First-principles data

| Formula | Symmetry | Method | Remark | Result |
|---|---|---|---|---|
| Ni | I4/mmm | r2SCAN meta-GGA | - | Ni 3d PDOS at EF (states/eV/Ni atom) 0.93 |
| amorphous Ga–As–Se (17 at.% Ga, 50 at.% As and 33 at.% Se) | - | r²SCAN+rVV10 | a learned potential made the glass; this method failed its lab check; its conductivities tend to be low | Allen-Feldman thermal conductivity at 300 K 0.185 W/(m·K); thermal diffusivity D at T = 300 K 0.124 mm²/s |